Simulation summary

| crystal | symmetry | method | result |
|---|---|---|---|
| Cu3AgCd2Si2Se4Te4 | No. 5 | DFT-r2SCAN | conventional cell volume (32 atoms) 830.4 Å³; volume per atom 25.95 Å³ |
| Cd2Ge2PBiAs2 | No. 5 | DFT-PBEsol | unit cell volume 419.6 Å³; number of atoms in the cell 16 |